Calculated properties

compound, space group, case, functional, result, experiment
YCoIn2 intermetallic, No. 63, -, PBEsol+DMFT, linear specific heat coefficient γ 12.008 mJ/(mol K²), -
L-LiTa3O8, -, -, "r²SCAN, quasi-harmonic to first order, at constant pressure, with the electrons' part, if any", Cp(300 K) from r2SCAN 227 J/(mol K), -
lithium ruthenium oxide LiRuO3, No. 167, "(11-20) slab, 10.1 Å thick film", PBEsol+DMFT, linear specific heat coefficient γ 8.115 mJ/(mol K²), -
hafnium niobium carbide Hf3Nb2C4, No. 12, -, PBEsol+DMFT, linear specific heat coefficient γ 6.444 mJ/(mol K²), -
LaCuAsF, No. 129, -, r2SCAN meta-GGA, E_hull 0.0 meV atom⁻¹; atomisation energy per atom 5.06 eV/atom; density of states at the Fermi level 0.03 per eV per atom; bare Sommerfeld coefficient 0.32 mJ/(mol K²); mass density 7.06 g/cm3, -
VMoNbS6, Cm, +2% biaxial strain in the (001) plane, PBEsol+DMFT, linear specific heat coefficient γ 14.598 mJ/(mol K²), -
barium copper silicide Ba2CuSi3, No. 70, -, r2SCAN meta-GGA, E_hull 0.0 meV atom⁻¹; atomisation energy per atom 4.16 eV/atom; density of states at the Fermi level 0.14 per eV per atom; bare Sommerfeld coefficient 1.98 mJ/(mol K²); mass density 4.63 g/cm3, -
Ti6MnFe5, Immm, -, r2SCAN meta-GGA, E_hull 0.0 meV atom⁻¹; atomisation energy per atom 4.77 eV/atom; density of states at the Fermi level 0.22 per eV per atom; bare Sommerfeld coefficient 6.4 mJ/(mol K²); mass density 6.76 g/cm3, -
RuRh4Al5 intermetallic, No. 123, -, r2SCAN meta-GGA, E_hull 16 meV atom⁻¹; atomisation energy per atom 5.71 eV/atom; density of states at the Fermi level 0.23 per eV per atom; bare Sommerfeld coefficient 5.4 mJ/(mol K²); mass density 8.15 g/cm3, -
Cu2Ag5 intermetallic, No. 139, -, r2SCAN meta-GGA, E_hull 72 meV atom⁻¹; atomisation energy per atom 3.09 eV/atom; density of states at the Fermi level 0.27 per eV per atom; bare Sommerfeld coefficient 4.48 mJ/(mol K²); mass density 10.11 g/cm3, -
BaZn3 intermetallic, No. 59, -, r2SCAN meta-GGA, E_hull 20 meV atom⁻¹; atomisation energy per atom 1.84 eV/atom; density of states at the Fermi level 0.58 per eV per atom; bare Sommerfeld coefficient 5.48 mJ/(mol K²); mass density 5.69 g/cm3, -
cobalt sulfide Co3S4, No. 12, -, r2SCAN meta-GGA, E_hull 67 meV atom⁻¹; atomisation energy per atom 4.19 eV/atom; density of states at the Fermi level 0.21 per eV per atom; bare Sommerfeld coefficient 3.43 mJ/(mol K²); mass density 5.32 g/cm3, "Co3S4 (linnaeite, cubic, Fd-3m): density 4.9 g/cm³"